Simulation summary

formula, symmetry, theory, remark, result
cubic Co11 Si5, Pm3̄m, HSE, another spin order may be lower, net moment 16.86 μB/formula unit
Cs4Co2Mo2N7, P-1, r²SCAN, -, net moment per formula unit 0.00 μB
orthorhombic Bi2 O5 Se1, Cmc2₁, r²SCAN, -, magnetic moment per formula unit 0.00 μB
triclinic Be1 Li4 O3, P1̄, r²SCAN, -, magnetic moment 0.00 μB/formula unit
Zr2V3Al, R-3m, r²SCAN, -, net magnetic moment 0.00 μB/formula unit
monoclinic Br1 Fe1 O5 Te2, P2₁/c, r²SCAN+U+rVV10, -, net magnetic moment 0.00 μB/formula unit
rhombohedral Bi2 Nb2 Pb1 S4, R3̄m, r²SCAN+rVV10, -, net moment per formula unit 0.00 μB
kesterite-type Cu₂MgSnSe₄, -, HSE, -, total magnetic moment per formula unit 0.00 μB
cementite-type Cr₃C, -, r²SCAN, -, net moment 0.03 μB/formula unit
monoclinic O7 Pb2 Se2, P2₁/m, r²SCANh, -, magnetic moment per formula unit 0.00 μB
orthorhombic La5 Te3, Pnma, r²SCAN, the magnetic order is undecided, magnetic moment 0.8 μB/formula unit
tetragonal Ba2 Nb1 O6 Ru1, P4/mmm, GGA-PBE, another spin order may be lower, net moment 1.21 μB/formula unit
rhombohedral Mn3 O6 W1, R3, GGA-PBE, -, magnetic moment per formula unit 5.00 μB
tetragonal P2 S1 Se1 Zr2, P4mm, r²SCAN, -, magnetic moment 0.00 μB/formula unit
monoclinic Mg3 N3 Nb1 O1, Cm, r²SCAN+rVV10, -, magnetic moment per formula unit 0.00 μB
tetragonal F16 Li3 Sn1 Y3, P4̄, r²SCAN, -, net moment 0.00 μB/formula unit
tetragonal Au4 V1, I4/m, GGA-PBEsol, not the ground state, net moment per formula unit 1.75 μB
Y2Mn2O7, Fd-3m, LDA+U, -, total spin moment 6.00 μB/formula unit
orthorhombic Na2 O4 W1, Fddd, r²SCAN, -, net moment 0.00 μB/formula unit
hexagonal Pt1 Re6 W1, P6̄m2, r²SCAN, -, total spin moment 0.00 μB/formula unit
orthorhombic Hf1 O5 Y2, Pnma, r²SCAN, -, total magnetic moment per formula unit 0.00 μB
monoclinic Fe1 Mg3 Mo4 O24 Sr8, C2/m, r²SCAN+U, -, net magnetic moment 0.00 μB per formula unit
hexagonal Co5 Sc1, P6/mmm, r²SCAN, -, total spin moment 7.86 μB per formula unit
L21 TiCo₂Ge, -, SCAN, -, total spin moment per formula unit 2.0 μB